Simulation summary

C₄H₁₀F₄PbS₂ (P2₁/c) by rVV10 → unit cell volume (Z = 4) 906.9 Å³
Zr₂Si (dizirconium silicide) (I4/mcm) by PET-OMat-S (machine-learned potential) → unit cell volume 233.7 Å³, number of formula units Z 4
MnWCo₃ (Cc) by PET-OMat-S (machine-learned potential) → unit cell volume 240.4 Å³, number of formula units Z 4, volume per atom 12.02 Å³
TlBaLaCuO₅ (P2₁) by r2SCAN → unit cell volume 269.1 Å³, number of formula units Z 2, volume per atom 14.95 Å³
KLiSe (P4/nmm) by r2SCAN → unit cell volume 145.7 Å³, number of formula units Z 2, volume per atom 24.29 Å³
PtOsO4 (Cmmm) by r2SCAN → unit cell volume 130.3 Å³, number of formula units Z 2, volume per atom 10.86 Å³
Na2PbNpI8 (P2/m) by r²SCAN+U → unit cell volume (Z = 1) 518.8 Å³, volume per atom 43.23 Å³
CrPt2 (Immm) by r2SCAN → unit cell volume (6 atoms) 87.90 Å³, volume per atom 14.65 Å³
MoTi₃C₄ (I4/mmm) by r2SCAN → unit cell volume (Z = 2) 161.7 Å³
ScPb₂SbO₆ (Imm2) by PBE → unit cell volume (Z = 2) 278.6 Å³
Cs₂Ca₂PAs (Pmma) by PBEsol → unit cell volume 416.3 Å³, number of formula units Z 2, volume per atom 34.69 Å³
ZrTi₃O₈ (C222) by LDA → unit cell volume 283.6 Å³, number of formula units Z 2, volume per atom 11.82 Å³
NaCl-type lithium hydride by PBE → unit cell volume (8 atoms) 64.57 Å³
zinc-blende ZnSe by r2SCAN → unit cell volume 181.9 Å³, number of atoms in the cell 8
CaBi₂IBr₃ (P2₁/m) by r²SCAN+rVV10 → unit cell volume 510.4 Å³, number of atoms in the cell 14
BaMg₁₅C₈ (F-43m) by r²SCANh → unit cell volume 1383 Å³, number of atoms in the cell 96, volume per atom 14.41 Å³
SrZrN₂ (P6₃/mmc) by r2SCAN → unit cell volume 115.8 Å³, number of formula units Z 2
KOH (potassium hydroxide) (P2₁/c) by PBE+D3 → unit cell volume 162.7 Å³, number of atoms in the cell 12, volume per atom 13.56 Å³
Ca₅CdPb₃ (P6₃/mcm) by r2SCAN → unit cell volume (18 atoms) 543.8 Å³
BaNdFeO₄ (Pnma) by r²SCAN+U → unit cell volume (28 atoms) 406.6 Å³
MnBiS2Cl (Pnma) by HSE06 (remark: not the ground state) → unit cell volume 462.1 Å³, number of atoms in the cell 20, volume per atom 23.10 Å³
In₆AlGaAs₂Sb₆ (Cm) by PBEsol → unit cell volume 1011 Å³, number of formula units Z 2
GeTiO₃ (R-3) by rev-vdW-DF2 → unit cell volume (hexagonal axes) 422.9 Å³, number of atoms in the cell 30
hcp Zn (P63/mmc) by LDA → unit cell volume (2 atoms) 27.58 Å³
Sc₅AlN₆ (Cmmm) by PET-OMat-S (machine-learned potential) → unit cell volume (Z = 2) 266.9 Å³
Zr₂BeB₃ (P-6m2) by r2SCAN → unit cell volume 65.70 Å³, number of formula units Z 1
LaLuO₃ (lanthanum lutetium oxide) (P3m1) by PBEsol → unit cell volume (5 atoms) 71.44 Å³
Cd₃PClI₂ (Pm) by HSE06 → unit cell volume (7 atoms) 243.7 Å³, volume per atom 34.81 Å³
ordered Cd₀.₄Hg₀.₆S₀.₄Te₀.₆ (R3m) by r2SCAN → unit cell volume (hexagonal axes) 939.4 Å³, number of atoms in the cell 30, volume per atom 31.31 Å³
SrWO4 (P4/nbm) by r2SCAN → unit cell volume (12 atoms) 174.7 Å³
Y₅Si₃B (P6₃/mcm) by PET-MAD-S 1.6 (machine-learned potential) → unit cell volume 407.3 Å³, number of atoms in the cell 18
LiNi4O8 (F-43m) by r2SCAN → unit cell volume (Z = 4) 499.2 Å³